HSE06 with spin-orbit coupling where it matters, at 300 K gives Cd₂TeS in R3m, #160 (carriers: both) a density-of-states mass of the electrons in HSE06 of 0.13 mₑ and a density-of-states mass of the holes in HSE06 of 0.49 mₑ.
HSE06 predicts that HgSiF₆ in R3̄, #148 has a density-of-states mass of the electrons in HSE06 of 0.69 mₑ, a complexity factor of the electrons in HSE06 of 1, an electron mass in HSE06, in the lightest direction of 0.66 mₑ, an electron mass in HSE06, in the heaviest direction of 0.73 mₑ, an assured complexity factor of the electrons in HSE06 of 1 and an assured density-of-states mass of the electrons in HSE06 of 0.69 mₑ.
HSE06 with spin-orbit coupling where it matters, at 300 K predicts that InCdPS in R3m, #160 has a density-of-states mass of the electrons in HSE06 of 0.12 mₑ.
HSE06 with spin-orbit coupling where it matters, at 300 K gives ZnMg₂SeS₂ in Cmc2₁, #36 a density-of-states mass of the electrons in HSE06 of 0.23 mₑ.